Computed values

Hg₀.₃₁₂₅Zn₀.₆₈₇₅Se/Cd₀.₄₃₇₅Mg₀.₅₆₂₅S heterojunction, pseudomorphic on InP(001) | HSE06 with spin–orbit coupling | E_c(Cd₀.₄₃₇₅Mg₀.₅₆₂₅S) - E_c(Hg₀.₃₁₂₅Zn₀.₆₈₇₅Se) 0.782 eV | E_v(Hg₀.₃₁₂₅Zn₀.₆₈₇₅Se) - E_v(Cd₀.₄₃₇₅Mg₀.₅₆₂₅S) 1.143 eV | calculated band gap E_g of Hg₀.₃₁₂₅Zn₀.₆₈₇₅Se 1.212 eV | calculated band gap E_g of Cd₀.₄₃₇₅Mg₀.₅₆₂₅S 3.137 eV